Hf2Zr2S7Se (space group Cm) / rev-vdW-DF2 / volume of the unit cell: 541.5 Å³ / number of formula units Z: 2
celestine (strontium sulfate) / r2SCAN / unit cell volume: 307.7 Å³ / number of atoms in the cell: 24 / volume per atom: 12.82 Å³
KBH4 (space group P3m1) / r2SCAN / conventional cell volume (6 atoms): 71.10 Å³ / volume per atom: 11.85 Å³
FeBe5 (space group F-43m) / r2SCAN / unit cell volume (24 atoms): 201.6 Å³